DFT results

Within r2SCAN, Cs3PmNb2O8 (space group P-3m1) (remark: 4f levels left out) is found to have an energy above the hull (EAH) of 11 meV per atom and a ρ_calc of 4.80 g/cm3.
rubidium iodate (space group R3m, no. 160) was studied in r2SCAN, where its high-frequency relative permittivity equals 3.31, its ionic permittivity equals 4.15, its optical index n equals 1.82, its linear birefringence equals 0.133, its below-bandgap Fresnel reflectance equals 0.085 and its electronic polarizability equals 9.74 Å³ per formula unit.
Within r2SCAN, Zr3Cu3O (space group Fd-3m, no. 227) is found to have an imaginary part of the dielectric constant due to interband transitions at 0.5 eV of 92, an imaginary part of the dielectric constant due to interband transitions at 0.75 eV of 61, an imaginary part of the dielectric constant due to interband transitions at 1 eV of 43, an imaginary part of the dielectric constant due to interband transitions at 1.25 eV of 33, an imaginary part of the dielectric constant due to interband transitions at 1.5 eV of 23 and an imaginary part of the dielectric constant due to interband transitions at 2 eV of 19.
Within r2SCAN+rVV10, Ti2AlN(0001) (P63/mmc) on Bi2O2Se(103) (I4/mmm) is found to have a shortest distance across the interface of 1.95 Å.
ZnNiSi2O6 (space group C2/c, no. 15) was studied in r2SCAN+U, where its E_form equals -2.46 eV/atom.
Within r2SCAN, TiNiPdAu (space group I-4m2, no. 119) is found to have a Ni quadrupolar coupling constant CQ (absolute value) of 2.10 MHz, a highest-frequency Ni NQR line of 1.05 MHz and an electric field gradient asymmetry η at the palladium nucleus of 0.00.
Mo2Zn9Ga3 (space group P-3m1, no. 164) was studied in r2SCAN, where its C11 equals 198 GPa, its C12 equals 79.7 GPa, its C13 equals 61.7 GPa, its C33 equals 227 GPa, its C44 equals 50.9 GPa and its C14 equals 2.3 GPa.
Within r2SCAN, BiGaTi2S6 (space group P21/m, no. 11) is found to have a DOS at the Fermi level (SOC included) of 0.15 per eV per atom.
face-centered cubic gold (ε_[110] = +2.4%, uniaxial) was studied in WC, where its theoretical band gap equals 0.00 eV. Experiment gives unstrained Au (Fm-3m) a band gap of 0 eV (a metal, no gap).
Within r2SCAN+rVV10, a random alloy of Sn0.481Hf0.519Se2 (space group P-3m1) is found to have a volume of 26.0 Å^3/atom.
Sc2Zn7 (space group Cmcm, no. 63) was studied in r2SCAN, where its imaginary part of the dielectric constant due to interband transitions at 0.5 eV equals 67, its imaginary part of the dielectric constant due to interband transitions at 0.75 eV equals 60, its imaginary part of the dielectric constant due to interband transitions at 1 eV equals 50, its imaginary part of the dielectric constant due to interband transitions at 1.25 eV equals 43, its imaginary part of the dielectric constant due to interband transitions at 1.5 eV equals 37 and its imaginary part of the dielectric constant due to interband transitions at 2 eV equals 26.
Within PBEsol, BaPdTe2O6 (space group C2/c, no. 15) is found to have a frequency of the lowest Γ-point optical mode (negative values denote imaginary frequencies) of 34.68 cm^-1, an ε∞ (isotropic average) of 4.553 and a long-wavelength index of refraction (isotropic average) of 2.134.
Within r2SCAN, CsGaUO2(PO4)2 (space group P-1, no. 2) is found to have a shear modulus of 14.6 GPa, an E of 37.9 GPa, a lateral contraction ratio ν of 0.30, a ρ_calc of 4.23 g/cm3, a hydrostatic bulk modulus of 28.5 GPa and a universal elastic anisotropy (AU) of 2.9.
Within r2SCAN+rVV10, BaIn2O4 (space group P21/c, no. 14) is found to have a ρ_calc of 6.99 g/cm3, a signed distance to the hull of all other phases (positive above) of 25 meV per atom and an E_coh of 4.92 eV/atom.
Within r2SCAN+rVV10, MgAuInSe2 (space group Pccm, no. 49) is found to have a magnetic moment of 0.00 μB/atom.
Within HSE06+SOC, hexagonal GST124 (space group R-3m, no. 166) is found to have an intrinsic thermopower at 300 K with a scattering rate proportional to the density of states of 134 μV/K and an intrinsic thermopower at 600 K with a scattering rate proportional to the density of states of 69 μV/K.
A sheet of PbZnSeTe (two layers, turned 180°, Se over Zn) was studied in HSE06+D3, where its theoretical band gap equals 1.49 eV.
Within r2SCAN+SOC, Na4Mn3TiS8 (space group R-3m, no. 166) is found to have a spin contribution to the magnetization of 0.15 T.
Within CCSD(T) embedded in RPA+, a neutral Cl-site vacancy in rock salt rubidium chloride (charge state 0, unpaired electrons: 1) (remark: this method missed its lab check) is found to have a defect formation energy (reference: ½ Cl2, isolated molecule) of 4.97 eV.
Nd6PuO12 (space group R-3) was studied in r2SCAN (remark: 4f levels left out), where its energy above the hull (EAH) equals 0.0 meV per atom, its ρ_calc equals 7.23 g/cm3 and its μ_net without 4f moments equals 2 μB per formula unit.
C10H11NO2 (space group P-1, no. 2) was studied in r2SCAN+rVV10 shifted to the HSE06 gap, where its photon energy at which the direct absorption coefficient reaches 1 μm⁻¹ equals 3.46 eV, its theoretical absorption onset energy minus bandgap equals 0.00 eV, its photon energy at which the direct absorption coefficient reaches 10 μm⁻¹ equals 3.55 eV, its 589 nm absorption coefficient due to k-conserving transitions equals 0.00 per μm and its photovoltaic efficiency limit of a 0.5 μm film from direct optical transitions equals 1.4 %.
lutetium borate (space group P31, no. 144) was studied in r2SCAN, where its bulk modulus B equals 168 GPa.
ordered K0.5Na1.5Te (space group P-4m2, no. 115) was studied in PBEsol, where its bulk modulus B equals 18 GPa.
Within r2SCAN, ordered Mo3Mg0.5Cd0.5 (space group Pm-3, no. 200) (superlattice with a 1 + 1 repeat) is found to have a theoretical band gap of 0.00 eV.